compound & symmetry & theory & result \\
\hline
Cu6CoO8 & Fm-3m, cubic & r2SCAN+U & unit cell volume (60 atoms) 728.4 Å³; volume per atom 12.14 Å³ \\
InGaAl2S4Se2 & Cm, monoclinic & r2SCAN+D3(BJ) & unit cell volume 441.6 Å³; number of atoms in the cell 20 \\
Li3Ti2V2O8 & C2/m & r2SCAN+U & unit cell volume (Z = 2) 291.0 Å³ \\
In8Al3GaP12 & P1, triclinic & PET-OMAD-S (machine-learned potential) & unit cell volume 566.3 Å³; number of formula units Z 1 \\
NaPb3 & Pm-3m & GGA-PBE & unit cell volume (4 atoms) 120.9 Å³; volume per atom 30.23 Å³ \\
Tl2CdSnSe4 & I-42m & SCAN & unit cell volume 456.5 Å³; number of formula units Z 2 \\
Rb2AgVS4 & Fddd & HSEsol & unit cell volume (64 atoms) 1771 Å³ \\
hexagonal WSi2 & P6422, hexagonal & GGA-PBE & unit cell volume (Z = 3) 122.9 Å³ \\
SnSSe & C2 & r2SCAN meta-GGA & unit cell volume 610.1 Å³; number of atoms in the cell 24 \\
LiYZr2O6 & Pca21 & r2SCAN meta-GGA & unit cell volume 488.4 Å³; number of formula units Z 4 \\
Cu2AlBC2 & P-6m2, hexagonal & MACE-MPA-0 (machine-learned potential) & unit cell volume 62.78 Å³; number of formula units Z 1 \\
Heusler Ru2HfSn & Fm-3m, cubic & PBE+D3 & unit cell volume 260.6 Å³; number of formula units Z 4 \\
MgTi4Pd3 & P4/mmm, tetragonal & r2SCAN meta-GGA & unit cell volume (8 atoms) 127.0 Å³ \\
CaMgC4 & Cmmm, orthorhombic & r2SCAN meta-GGA & unit cell volume (Z = 2) 181.5 Å³ \\
LiSiBO4 & C2221, orthorhombic & r2SCAN meta-GGA & unit cell volume (Z = 4) 262.1 Å³; volume per atom 9.360 Å³ \\
ZnSnN2 & Pmn21, orthorhombic & r2SCAN meta-GGA & unit cell volume 109.2 Å³; number of atoms in the cell 8; volume per atom 13.65 Å³ \\